Computed values

## SrCuRuGe₂ [I4̄m2]
HISS results
unit-cell volume (Z = 2): 186.4 Å³
volume per atom: 18.64 Å³

## LaCmAu₂ [P2₁/m]
DFT (r2SCAN) results
conventional cell volume (8 atoms): 210.9 Å³

## Ba₃SrO₄ [Pm3̄m]
DFT (r2SCAN) results
unit cell volume: 163.0 Å³
number of formula units Z: 1

## Cu₅AgAu₄ [P4/mmm]
DFT (r2SCAN) results
unit cell volume (10 atoms): 145.1 Å³